InGa3P4 (Pmm2); PET-OMAD-S (machine-learned potential); cell volume V: 170.8 Å³; number of formula units Z: 1; volume per atom: 21.35 Å³
ordered Zn7In0.5Ga1.5O10 (No. 11); DFT-r2SCAN; cell volume (76 atoms): 883.9 Å³
PbSi7C4Ge4 (No. 156); SevenNet-l3i5 (machine-learned potential); cell volume V (Z = 1): 267.2 Å³
Lu5InWO12 (No. 1); DFT-PBEsol; conventional cell volume (Z = 1): 239.6 Å³
Sc3InN4 (C2/m); SevenNet-l3i5 (machine-learned potential); unit cell volume: 190.8 Å³; number of atoms in the cell: 16
CoAlSi2 (No. 119); DFT-r2SCAN; volume of the unit cell (16 atoms): 227.4 Å³
YIn2 (P63/mmc); DFT-r2SCAN; unit cell volume: 151.4 Å³; number of atoms in the cell: 6; volume per atom: 25.24 Å³
LaAgSi (No. 109); rMS-RPBEl; conventional cell volume (12 atoms): 285.1 Å³
Cs3Cr2Cl9 (R3m); DFT-r2SCAN; unit cell volume (hexagonal axes, 42 atoms): 1234 Å³; volume per atom: 29.38 Å³
Cu4ZnGe (No. 63); DFT-r2SCAN; volume of the conventional unit cell (24 atoms): 317.8 Å³
Ag2ZnIn (No. 160); PET-MAD-S 1.6 (machine-learned potential); volume of the conventional unit cell (hexagonal axes, 12 atoms): 232.6 Å³; volume per atom: 19.38 Å³
Th5Ge3 (P63/mcm); DFT-r2SCAN; unit-cell volume (16 atoms): 444.8 Å³
Tl2TiO3 (Pnma); DFT-r2SCAN; conventional cell volume (24 atoms): 464.2 Å³
NbFeCo (No. 74); DFT-r2SCAN; volume of the conventional unit cell: 161.5 Å³; number of formula units Z: 4
ReRu (No. 164); DFT-PBE; volume of the conventional unit cell (4 atoms): 57.34 Å³
Cs3La3Si2Br4 (No. 9); PET-OMat-S+D3(BJ) (machine-learned potential); unit-cell volume (Z = 4): 1912 Å³